Calculated properties

PET-OMat-S (machine-learned potential) gives HfZrCN [P4mm] a unit cell volume (8 atoms) of 99.00 Å³.

DFT-LDA gives Ti [Fm-3m] a cell volume V of 64.21 Å³ and a number of atoms in the cell of 4.

DFT (r2SCAN) gives La-123 (Ba2LaCu3O7) a unit cell volume (13 atoms) of 179.1 Å³.

PET-OMat-S (machine-learned potential) gives ordered Pb2SnSTe1.5Se0.5 [C2] a volume of the conventional unit cell (24 atoms) of 747.0 Å³ and a volume per atom of 31.12 Å³.

r2SCAN+rVV10 gives LiAu2Sn [Fm-3m] a unit cell volume of 284.1 Å³ and a number of atoms in the cell of 16.

DFT (PBE) predicts that Li5Al2Cr3O10 [P-1] has a cell volume (20 atoms) of 172.6 Å³.

DFT (PBEsol) gives Ga2AlPBi2 [Imm2] a volume of the unit cell (Z = 2) of 329.4 Å³.

GAM gives cubic perovskite CsVF3 a conventional cell volume of 83.09 Å³, a number of formula units Z of 1 and a volume per atom of 16.62 Å³.

hybrid DFT (HSE06) predicts that KCa2InBr6 [R3] has a conventional cell volume (hexagonal axes) of 1072 Å³, a number of formula units Z of 3 and a volume per atom of 35.72 Å³.

PET-OMat-S (machine-learned potential) predicts that Ca2SnPbAsP [P4mm] has a conventional cell volume (Z = 1) of 168.3 Å³.

hybrid DFT (HSE06) gives Sc4Zr2In2ON [I4/mmm] a cell volume V (20 atoms) of 353.3 Å³.

DFT (r2SCAN) predicts that ZnTa2O6 [P-31m] has a volume of the unit cell of 104.1 Å³ and a number of formula units Z of 1.

PET-OMat-S (machine-learned potential) gives ordered Mg0.25Cd0.75O [Pm-3m] a unit cell volume (8 atoms) of 103.3 Å³.

vdW-DF-C09 gives SrHgCl3 [R3c] a volume of the unit cell (hexagonal axes) of 895.5 Å³ and a number of atoms in the cell of 30.

DFT (PBEsol) predicts that Ir2NiCoAl4 [Cmmm] has a cell volume of 199.6 Å³ and a number of atoms in the cell of 16.

DFT (r2SCAN) predicts that Cu2WO4 [I41/a] has a volume of the unit cell (Z = 4) of 581.0 Å³.

DFT (r2SCAN) gives Na2S2O6·2H2O [Pnma] a unit cell volume (64 atoms) of 723.2 Å³.

DFT (PBEsol) gives Ba2Ag5BiSe3S3 [Cm] a unit cell volume (28 atoms) of 665.6 Å³ and a volume per atom of 23.77 Å³.

TM predicts that Cd6Te5Se [P31m] has a unit cell volume (Z = 1) of 400.4 Å³ and a volume per atom of 33.36 Å³.

optB86b-vdW predicts that USn [Pm-3m] has a cell volume V of 51.02 Å³ and a number of formula units Z of 1.

hybrid DFT (HSE06) gives ordered La2Cu4GeSb2.5P0.5 [I-42m] a conventional cell volume of 818.1 Å³ and a number of atoms in the cell of 40.

DFT (r2SCAN) gives B2 RuAl [Pm-3m] a unit cell volume of 26.67 Å³ and a number of atoms in the cell of 2.

r2SCAN+SOC predicts that Cd5Se4Te [R3m] has a conventional cell volume (hexagonal axes) of 901.3 Å³, a number of formula units Z of 3 and a volume per atom of 30.04 Å³.

DFT (r2SCAN) predicts that WTi3N4 [Cmm2] has a cell volume V of 156.3 Å³ and a number of atoms in the cell of 16.